DFT results

formula; space group; system; theory; remark; result
LuNbS3O; C2, #5; -; r²SCAN; doubtful; "mean electronic relative permittivity 8.242; long-wavelength refractive index (mean over directions) 2.871"
Fe2VSn; Fm-3m, #225; -; r²SCAN; -; calculated band gap 0.00 eV
SrAlGeH; P3m1, #156; -; r²SCAN; -; "rms displacement at 298 K (H, c) 0.138 Å; rms displacement at 298 K (H, perpendicular to c) 0.156 Å"
SrBi2OsO8; Cmmm; -; r²SCAN; -; "electron density of states mass 0.48 m_e; effective density of conduction states at 300 K 8.4e+18 per cm³; distance to the next conduction band 0.96 eV; hole mass 0.43 m_e; hole density of states mass 1.5 m_e; effective density of valence states at 300 K 4.6e+19 per cm³"
CoSc2IrO8; Cmmm, #65; -; r²SCAN; -; mean spins with what they induce (Co) 1.85 μB
LaTa3O9; C2/m; Zr on La's site, in the growth that favours it most; r²SCAN with HSE06 band edges; further charges may be stable; formation energy with Fermi level in mid gap 0.11 eV
α-HgS; -; [1-100], [11-20] shear strain component = +1.5%; HSE06+D3; -; "mean distance to the nearest neighbour 2.367 Å; shortest distance from Hg to its first shell of neighbours 2.366 Å; longest distance from Hg to its first shell of neighbours 2.367 Å"
Ca3ZnAl3Ge2; P-62m, #189; -; GGA-PBEsol; -; bulk modulus 61 GPa
MoO3 (100)/SrTiO3 (110) junction; -; -; r²SCAN+rVV10 with HSE06 band edges; -; "valence offset (film less substrate) -2.14 eV; conduction offset (film less substrate) -2.27 eV"
Ba2Bi2O2S3; C2/m, #12; -; HSE; -; calculated band gap 2.22 eV
MgIrP; P-62m, #189; -; r²SCAN; -; calculated band gap with spin-orbit coupling 0.00 eV
Bi2MnF8; C2/m, #12; -; HSE; -; sizes of the largest moments within atomic spheres (Mn) 4.37 μB